InS (space group P6$_{3}$/mmc) | HSE06+SOC | intrinsic S at 900 K: -420 μV/K
Ag$_{2}$CdSnS$_{4}$ (space group I$\bar{4}$2m), point defect Al$_{Sn}$, growth conditions most conducive to defect formation | r2SCAN+rVV10 with HSE06 band edges | ΔH$_{f}$ (E$_{F}$ = E$_{VBM}$ + E$_{g}$/2): 0.43 eV
C$_{24}$H$_{12}$Br$_{2}$O$_{6}$ (space group P$\bar{1}$) | r2SCAN+rVV10 | C–H nearest-neighbor distance: 1.07 Å | closest C–C contact distance: 1.36 Å | C–O nearest-neighbor distance: 1.36 Å | C–Br nearest-neighbor distance: 1.87 Å
Rb$_{4}$AuI$_{2}$Cl (space group P2/m) | r2SCAN+rVV10 | Rb–Cl nearest-neighbor distance: 3.35 Å | Rb–Au nearest-neighbor distance: 3.43 Å | Rb–I nearest-neighbor distance: 3.58 Å
LaYTeO6 (space group P-31c) | r²SCAN | rigidity modulus: 53.7 GPa | modulus of elasticity in tension: 141 GPa | Poisson's ratio ν: 0.31 | calculated density: 5.58 g/cm³ | K: 116 GPa | universal anisotropy index (5G_V/G$_{R}$ + K$_{V}$/K$_{R}$ − 6): 0.69
K$_{2}$SbBr$_{5}$ (space group C2) | r2SCAN+rVV10 | energy separation ΔE to the next valence band: 0.72 eV
Mn(CO3)2 (space group P21/c), at 300 K | r2SCAN+U | median free path ℓ of the phonons that carry heat: 33 nm | thermal-conductivity-weighted median phonon group velocity: 3.7 km s⁻¹ | κ-weighted median phonon relaxation time: 8.3 ps
Sc$_{3}$BiAs (space group Pnma) | r²SCAN | B$_{0}$: 74 GPa
SrLaCuTeSe$_{2}$ (space group Cmcm) | r2SCAN+rVV10 | magnitude of C$_{Q}$(La): 21.6 MHz | highest ν$_{NQR}$(La): 4.56 MHz | copper electric field gradient (V$_{zz}$): 1.25 ×10²¹ V/m² | copper electric field gradient (EFG) asymmetry parameter: 0.86 | magnitude of C$_{Q}$(Cu): 6.65 MHz | highest ν$_{NQR}$(Cu): 3.71 MHz
K$_{2}$BrClF$_{8}$ (space group Immm) | r²SCAN | energy above the hull (EAH): 26 meV per atom | cohesive energy: 2.57 eV atom⁻¹ | calculated density: 3.02 g/cm³
NaY(BH4)4 (space group Cmcm) | HSE06 | calculated band gap E$_{g}$: 7.0 eV
InSb2S4Cl (space group C2/m), self-trapped hole | r2SCAN+rVV10 (remark: no self-trapped carrier was found) | energy gain upon self-trapping: 0.00 eV
orthorhombic Sb$_{2}$Se$_{3}$(101)/trigonal CaZn$_{2}$As$_{2}$(10$\bar{1}$1) heterostructure | r2SCAN+rVV10 with HSE06 band edges | VBM of Sb$_{2}$Se$_{3}$ relative to CaZn$_{2}$As$_{2}$: -1.37 eV | CBM of Sb$_{2}$Se$_{3}$ relative to CaZn$_{2}$As$_{2}$: -1.24 eV
ζ′-Au$_{5}$Sn | LDA (remark: doubtful: it includes the strain energy of another functional's geometry) | E$_{f}$: 0.0 eV atom⁻¹ [experiment: formation enthalpy = -34.8 kJ/mol (ζ′, hcp)]
SrMnRhO$_{6}$ (space group P312) | r²SCAN | strontium electric field gradient (V$_{zz}$): -4.42 ×10²¹ V/m² | strontium electric field gradient (EFG) asymmetry parameter: 0.00 | magnitude of C$_{Q}$(Sr): 32.6 MHz | highest ν$_{NQR}$(Sr): 5.43 MHz | manganese electric field gradient (V$_{zz}$): 1.01 ×10²¹ V/m² | manganese electric field gradient (EFG) asymmetry parameter: 0.00
Mg$_{4}$TiSnO$_{8}$ (space group P$\bar{1}$), under biaxial strain of -0.5% in the (001) plane | r²SCAN (remark: doubtful) | harmonic average of the effective mass of holes over crystal directions: 2.156 mₑ
ZnSiAs2 (space group R3m), at 600 K | r²SCAN (remark: metallic, and in good metals electrons carry most of the heat; the lattice part leaves out scattering by electrons, so may be too high) | a-axis phonon thermal conductivity κ$_{ph}$: 8.5 W m-1 K-1 | lattice contribution to the b-axis thermal conductivity: 8.5 W m-1 K-1 | phonon thermal conductivity parallel to c: 5.7 W m-1 K-1
InPSe2S2 (space group P1) | r2SCAN+rVV10 | centroid of the In-projected phonon DOS: 119 1/cm | centroid of the P-projected phonon DOS: 390 1/cm | centroid of the Se-projected phonon DOS: 140 1/cm | centroid of the S-projected phonon DOS: 244 1/cm
HfCrIr$_{6}$ (space group P4/mmm) | MACE-MPA-0 (machine-learned potential) | G$_{VRH}$: 178.2 GPa | Young's modulus E in the Hill approximation: 447.9 GPa | elastic stiffness coefficient c$_{11}$: 493.2 GPa | elastic stiffness coefficient c$_{12}$: 216.1 GPa | elastic stiffness coefficient c$_{13}$: 213.4 GPa | elastic stiffness coefficient c$_{33}$: 485.5 GPa
BaCa2Si3O9 (space group P-1), Li on Ca's site, site 2i at 0.27 0.22 0.49 | HSE06 (remark: further charges may be stable) | acceptor level (-/0) above E$_{v}$: 1.00 eV | acceptor level (-/0) below E$_{c}$: 5.51 eV
La$_{2}$Pd$_{4}$ZnP$_{3}$ (space group P$\bar{4}$m2) | r²SCAN | magnitude of C$_{Q}$(Zn): 1.00 MHz | highest ν$_{NQR}$(Zn): 0.300 MHz
CdSiAsP (space group I2$_{1}$2$_{1}$2$_{1}$) | r²SCAN | energy above the hull (EAH): 6 meV per atom | cohesive energy: 3.24 eV atom⁻¹ | calculated density: 4.54 g/cm³
titanite-type CaAlTaO$_{5}$ | r²SCAN | Frohlich constant for electrons: 3.78 | polaronic binding energy of a conduction electron: 274 meV | hole–LO-phonon Fröhlich coupling α$_{h}$: 5.71 | average energy of the polar longitudinal-optic modes: 68 meV
Na$_{2}$PbOsO$_{6}$ (space group C2/m) | r²SCAN | energy above the hull (EAH): 71 meV per atom | cohesive energy: 4.33 eV atom⁻¹ | calculated density: 6.58 g/cm³ | formation energy with SOC: -1.288 eV atom⁻¹